First-principles data

* ZrCu₂STe₂ (space group C2/m): PET-OMat-S (machine-learned potential) volume per atom 24 A^3/atom
* Al₄AsP₃ (space group Pmm2): LDA volume per atom 21 A^3/atom
* RuCaBa₂Se₆ (space group I4/m), +2.4% equibiaxial strain in (001): r2SCAN volume per atom 29 A^3/atom
* Li2ZnI3Br (space group Pmn21): r2SCAN+rVV10 volume per atom 32 A^3/atom
* Li₄AsF (space group Cmc2₁): r2SCAN volume per atom 13 A^3/atom
* InIr₄Y (space group F4̄3m): PBEsol volume per atom 17 A^3/atom
* Y₂O₂CN₂ (space group Fmmm): r2SCAN volume per atom 13 A^3/atom
* CsNaPtBi2 (space group Cmcm): r2SCAN+rVV10 volume per atom 33 A^3/atom
* RuZrHf₂N₄ (space group P4mm): PBEsol volume per atom 11 A^3/atom
* CuLaOTe (space group P4/nmm): r2SCAN+D3 volume per atom 20 A^3/atom
* Cr₅NaS₈ (space group Cm): r2SCAN volume per atom 18 A^3/atom
* SiBAsO₆ (space group P1): r2SCAN+rVV10 volume per atom 11 A^3/atom